DFT results

* CaCoIr3Sn2Sb10 (P1): r2SCAN meta-GGA volume of the conventional unit cell (17 atoms) 402.4 Å³
* Pt2CaBaO6 (Amm2, No. 38): DFT (PBEsol) cell volume V 248.1 Å³, number of formula units Z 2
* V2ReAl2Si4 (C222): DFT (PBEsol) cell volume V 236.3 Å³, number of formula units Z 2
* WTaCSi (R3m, No. 160): SOGGA11 cell volume (hexagonal axes) 167.8 Å³, number of atoms in the cell 12
* Ti2CaBaO6 (P4/mmm, No. 123): PET-OMAD-S (machine-learned potential) unit cell volume 119.3 Å³, number of formula units Z 1, volume per atom 11.93 Å³
* ZrRb2ClI2Br3 (Fmm2, No. 42): HSE06 hybrid DFT volume of the unit cell 1400 Å³, number of formula units Z 4
* Al2PBi (R3m, No. 160): DFT (PBE) cell volume (hexagonal axes, Z = 3) 322.5 Å³
* potassium dichloroargentate (KAgCl2) (P-3m1, No. 164): PET-OMat-S (machine-learned potential) unit-cell volume (4 atoms) 106.6 Å³, volume per atom 26.65 Å³